[r2SCAN meta-GGA] orthorhombic Ni5AuInCo [Immm] (remark: another spin order may be lower): magnetic moment = 4.62 μB/formula unit
[PBE+U] Li2GdZn9 [C2/m]: total magnetic moment = 0.00 μB per formula unit